With DFT (r2SCAN), we obtain for Sc2Cu2Sn [P4/mbm] a conventional cell volume (10 atoms) of 179.0 Å³ and a volume per atom of 17.90 Å³.

Calculations on Sr2Ag2ZrSe3S2 [C2/m, monoclinic] with DFT (r2SCAN) yield a conventional cell volume of 488.1 Å³ and a number of formula units Z of 2.

With DFT (PBEsol), we obtain for InGaAsSb [I-4m2, tetragonal] a conventional cell volume of 909.5 Å³ and a number of atoms in the cell of 32.

With DFT-LDA, we obtain for spinel zinc gallium oxide [Fd-3m, cubic] a conventional cell volume (56 atoms) of 570.3 Å³.

Calculations on FeAuBi3 [P21/m] with PET-OMat-S (machine-learned potential) yield a conventional cell volume of 257.0 Å³ and a number of atoms in the cell of 10.

With DFT-LDA, we obtain for Ca2O2Br2Cl [Cm, monoclinic] a conventional cell volume of 294.2 Å³ and a number of formula units Z of 2.

With MACE-MPA-0+D3(BJ) (machine-learned potential), we obtain for delafossite CuAlO2 [R-3m] a conventional cell volume (hexagonal axes) of 120.8 Å³ and a number of formula units Z of 3.

Calculations on Na2BiNbO6 [R3, rhombohedral] with SevenNet-l3i5+D3(BJ) (machine-learned potential) yield a conventional cell volume (hexagonal axes, 30 atoms) of 380.5 Å³ and a volume per atom of 12.68 Å³.

Calculations on chalcopyrite silver selenogallate with DFT (r2SCAN) yield a conventional cell volume of 397.9 Å³ and a number of atoms in the cell of 16.

Calculations on MgAgAs-type LuPtSb with hybrid DFT (HSE06) yield a conventional cell volume of 273.7 Å³ and a number of atoms in the cell of 12.

Calculations on Sn2NbTe4 [C2/m, monoclinic] with DFT (r2SCAN) yield a conventional cell volume (Z = 2) of 443.9 Å³.

With PET-OMat-S (machine-learned potential), we obtain for ZrVF6 [Fm-3m] a conventional cell volume (32 atoms) of 566.6 Å³.

With DFT (r2SCAN), we obtain for CdGa4Bi4Te [R3m, rhombohedral] a conventional cell volume (hexagonal axes) of 980.8 Å³, a number of atoms in the cell of 30 and a volume per atom of 32.69 Å³.

Calculations on 12R-BaCrO3 [R-3m, rhombohedral] with DFT (r2SCAN) yield a conventional cell volume (hexagonal axes) of 764.4 Å³, a number of formula units Z of 12 and a volume per atom of 12.74 Å³.

Calculations on MgTaOs2 [P4/mmm, tetragonal] with HISS+SOC yield a conventional cell volume of 61.04 Å³ and a number of atoms in the cell of 4.

Calculations on RuCu2 [Immm] with MACE-MPA-0 (machine-learned potential) yield a conventional cell volume of 76.23 Å³ and a number of formula units Z of 2.